crystal, space group, method, unit cell volume (Z = 2) [Å³]
hafnium(IV) silicate (HfSiO4), "Cmmm, #65", PBEsol, 121.8